- orthorhombic Ba4YBiO8 (space group Cmmm): DFT-r2SCAN (remark: doubtful) hole effective mass (harmonic mean over directions) 3.495 m_e
- orthorhombic K2MgHF3 (space group Immm): DFT-r2SCAN average electron effective mass 0.81 m_e
- kappa-Zr9Mo4Fe: DFT-r2SCAN inverse volume compressibility 119 GPa
- BaSi6N8 (space group Imm2): r2SCAN+rVV10 density 3.88 g/cm³, E_compound − E_competing phases -16 meV/atom, cohesive energy Ec 6.01 eV/atom
- tetragonal PdPtAgGa (space group I4/mmm), -1% biaxial strain in the (001) plane: DFT-HSE06 near-Fermi-level density of states (DOS, window half-width ≈ 0.2 eV) 0.211 states/eV per atom, strain energy 1.425 meV/atom, average in-plane normal stress (+ tensile, − compressive) -1.311 GPa
- CsTlTiBr6 (space group P312): r2SCAN+rVV10 volume per atom 39.5 A^3/atom
- rhombohedral MnGeSe3 (space group R-3), at 600 K: r2SCAN+rVV10 median velocity of phonons carrying heat along the best-conducting direction 1.8 km/s, median relaxation time of heat-carrying phonons along the highest-κ direction 6.9 ps
- Cr (110) on 4H-structured SiC (11−20): r2SCAN+rVV10 vertical distance across the interface 1.75 Å
- R-3 YI3(0001) on Fd-3m Si(111): r2SCAN+rVV10 with HSE06 band edges band offset VBM(film) − VBM(substrate) -1.65 eV, band offset CBM(film) − CBM(substrate) 0.614 eV
- monoclinic potassium trivanadate (space group P2_1/m): DFT-r2SCAN bulk/shear modulus ratio 2.16, speed of sound (longitudinal) 3.77 km/s, shear-wave speed cs 2.02 km/s, average acoustic velocity 2.25 km/s, ΘD 283 K, κ_min 0.77 W m-1 K-1
- tetragonal Ba2InO3F (space group P4/nmm), sulfur atom occupying a fluorine lattice site, in the growth that favours it most: r2SCAN with HSE06 band edges (remark: further charges may be stable) charge-state 0 formation energy (EF at the VB maximum) 2.01 eV, charge-state -1 formation energy (EF at the VB maximum) 2.64 eV
- tetragonal MgFeRh4Zn2 (space group P4/mmm): DFT-r2SCAN elastic tensor component C11 311 GPa, elastic tensor component C12 91.3 GPa, elastic tensor component C13 140 GPa, elastic tensor component C33 250 GPa, elastic tensor component C44 108 GPa, elastic tensor component C66 55.4 GPa
- orthorhombic InAl3AsP3 (space group Amm2): DFT-r2SCAN computed Eg 1.26 eV
- tetragonal Ti4Zn (space group I4/mmm), +1.2% biaxial strain in the (100) plane: DFT-PBEsol minimum optical phonon frequency ω_min at the Γ point (imaginary modes negative) 103.9 cm⁻¹
- monoclinic hafnia, sulfur–strontium complex (S_O–Sr_Hf): DFT-r2SCAN (remark: S_O–Sr_Hf(+4) may not be converged) (+2/+4) thermodynamic transition level above the valence band edge 0.82 eV
- orthorhombic Fe7Pt (space group Cmmm), +1% biaxial strain in the (010) plane: MEAM (force field) (remark: doubtful: it relaxed to a cell whose proportions differ from the given one's by over 8%) strain energy 2.250 meV/atom, average in-plane normal stress (+ tensile, − compressive) 2.864 GPa
- cubic Fe (111)/orthorhombic Ag2BaSnS4 (010) stack: r2SCAN+rVV10 (remark: this method failed a lab check: work of separation) interfacial work of separation 2.15 J/m²
- Pr(HSeO3)(SeO3) (space group Pca21): r2SCAN+rVV10 nearest-neighbour H–O distance 0.99 Å, nearest-neighbour Se–O distance 1.67 Å, nearest-neighbour Pr–O distance 2.47 Å
- hexagonal Tm5Ir3 (space group P6_3/mcm): DFT-r2SCAN reflectance dip wavelength 520 nm, reflectance at the local minimum of the reflection spectrum 49 %
- orthorhombic Cs2Th2Se5 (space group Cmce): r2SCAN+rVV10 bulk modulus B 40 GPa
- orthorhombic LaCu2Zn (space group Pnma): DFT-r2SCAN volume per atom 18.3 A^3/atom
- quartz-type BAsO4 (space group P3121): r2SCAN shifted to the HSE06 gap optical absorption edge at 1 μm⁻¹ (direct transitions only) 6.94 eV, computed optical absorption onset relative to Eg 0.37 eV, optical absorption edge at 10 μm⁻¹ (direct transitions only) 7.43 eV, direct-transition absorption coefficient α(589 nm) 0.00 per μm, maximum theoretical PV efficiency for a 0.5-micrometer-thick absorber (direct absorption only) 0.0 %
- La2RhCuGe2 (space group P-6m2): DFT-r2SCAN ρλ product along the least favorable axis 28.4 ×10⁻¹⁶ Ω m²
- Mg3Rh4B2 (space group P2/m): DFT-r2SCAN volume per atom 13.0 A^3/atom
- hexagonal Ta2AlC (0001)/bct In (101) stack: r2SCAN+rVV10 interfacial work of separation 3.12 J/m², shortest interatomic distance across the interface 2.92 Å, work function of the film minus that of the substrate 1.27 eV
- tetragonal RhPdCu6 (space group P4/mmm): DFT-r2SCAN density of states at the Fermi level 0.61 per eV per atom
- LuCuO3 (space group Pnma): r2SCAN+U+rVV10 shear modulus μ 73 GPa, E 190 GPa
- TbN (space group Fm-3m): DFT-r2SCAN bulk/shear modulus ratio 1.33, speed of sound (longitudinal) 5.98 km/s, shear-wave speed cs 3.67 km/s, average acoustic velocity 4.05 km/s, ΘD 489 K, κ_min 1.2 W m-1 K-1
- cubic beryllium sulfide (space group F-43m): dielectric-dependent hybrid r2SCAN computed Eg 4.77 eV [lab value: band gap = 5.5 eV]
- orthorhombic SrNi2P4 (space group Fddd): DFT-r2SCAN (remark: metallic, and in good metals electrons carry most of the heat) electronic thermal conductivity from the Wiedemann–Franz law at room temperature 17 W m-1 K-1, bulk/shear modulus ratio 1.97, speed of sound (longitudinal) 6.29 km/s, shear-wave speed cs 3.46 km/s, average acoustic velocity 3.85 km/s, ΘD 449 K, κ_min 1.1 W m-1 K-1
- orthorhombic YNi5As2 (space group Immm): DFT-r2SCAN orbital-resolved DOS at EF for Y 4d (eV⁻¹ per Y atom) 0.38, orbital-resolved DOS at EF for Ni 3d (eV⁻¹ per Ni atom) 0.80, orbital-resolved DOS at EF for As 4s (eV⁻¹ per As atom) 0.026, orbital-resolved DOS at EF for As 4p (eV⁻¹ per As atom) 0.37
- Mn0.25Fe0.75Si (space group P2_13), random mixed crystal: DFT-r2SCAN volume per atom 11.1 A^3/atom